formula & symmetry & experiment & method & result \\
\hline
HfTiN & Cmmm & - & r2SCAN & fraction of the positive contribution to thermal expansion canceled by modes with negative Grüneisen parameters at 300 K (r2SCAN) 0.00 %; r2SCAN full-QHA average linear CTE at 300 K 6.3 10⁻⁶/K \\
columbite titanium dioxide & - & TiO2 (phase not stated): linear thermal expansion coefficient = 8.19 10⁻⁶/K (273 to 773 K) & r2SCAN & fraction of the positive contribution to thermal expansion canceled by modes with negative Grüneisen parameters at 300 K (r2SCAN) 1 %; r2SCAN full-QHA average linear CTE at 300 K 6.6 10⁻⁶/K; thermal pressure slope ΔPth/ΔT from 300 to 1000 K (r2SCAN) 5.23 MPa/K \\
RhSr₂C₂ & P3̄m1 & - & r2SCAN & fraction of the positive contribution to thermal expansion canceled by modes with negative Grüneisen parameters at 300 K (r2SCAN) 1 %; r2SCAN full-QHA average linear CTE at 300 K 11.4 10⁻⁶/K \\
cubic Laves phase Pd₂Sr & - & - & r2SCAN & fraction of the positive contribution to thermal expansion canceled by modes with negative Grüneisen parameters at 300 K (r2SCAN) 0.00 %; r2SCAN full-QHA average linear CTE at 300 K 15.4 10⁻⁶/K \\
Cu₃Mn & Pm3̄m & - & r2SCAN & fraction of the positive contribution to thermal expansion canceled by modes with negative Grüneisen parameters at 300 K (r2SCAN) 0.00 %; r2SCAN full-QHA average linear CTE at 300 K 17.4 10⁻⁶/K; thermal stress coefficient on Si (CTE from r2SCAN) 2.78 MPa/K \\